DFT results

When Al2GaTe3 (space group C2/m, No. 12) (T = 300 K) is calculated with r²SCAN+rVV10, the 50% thermal conductivity accumulation frequency is 38 cm⁻¹ and the 90% thermal conductivity accumulation frequency is 80 cm⁻¹.
We ran r2SCAN on AlCuS4Zn2 (space group I-42m, No. 121) (T = 300 K) and found that its 50% thermal conductivity accumulation frequency is 39 cm⁻¹ and its 90% thermal conductivity accumulation frequency is 69 cm⁻¹.